With derived from G0W0 with the Wannier-Mott model (from r²SCAN), we obtain for BaZrN2 (P4/nmm) a computed absolute difference between the optical band gap and 3.9 eV of 1.78 eV.